DFT results

| Crystal | Symmetry | Case | lab value | Method | Theoretical bandgap energy [eV] |
|---|---|---|---|---|---|
| Ga3AlSbN3 | Pm | - | - | DFT-HSE06 | 0.00 |
| monoclinic barium vanadium oxide BaV2O6 | No. 14 | - | - | DFT-r2SCAN | 2.55 |
| Bi2Mo3O12 | P21/c | - | band gap = 2.88 eV | PBE+U | 2.78 |
| hexagonal ScCu2Zn intermetallic | No. 194 | - | - | DFT-r2SCAN | 0.00 |
| In3GaSn3 | P-1 | - | - | DFT-HSE06 | 0.00 |
| monoclinic BrF4Tl5 | No. 12 | - | - | r²SCAN+rVV10 | 2.02 |
| trigonal Cl7IV3 | No. 156 | - | - | r²SCAN+U+rVV10 | 0.00 |
| rhombohedral Ni2CuIn4 intermetallic | No. 166 | - | - | DFT-HSE06 | 0.00 |
| monoclinic V8Ga2Al intermetallic | No. 12 | - | - | DFT-r2SCAN | 0.00 |
| Ag3VO4 | I-42m | - | - | DFT-HSE06 | 2.02 |
| VPO5 | P4/nmm | - | - | HSE06+D3 | 3.07 |
| monoclinic yttrium bismuth oxide YBiO4 | No. 13 | (001) surface, film thickness 10.9 Å | - | mTASK | 2.17 |